At the r²SCAN+U level, Cu2FeScO4 [P-3m1] shows a bulk modulus divided by modulus of rigidity of 3.11, a vl of 6.63 km/s, a sound velocity vT (shear mode) of 3.15 km/s, an average acoustic velocity of 3.54 km/s, a Debye temperature of 459 K and a lower limit of lattice thermal conductivity of 1.4 W m-1 K-1.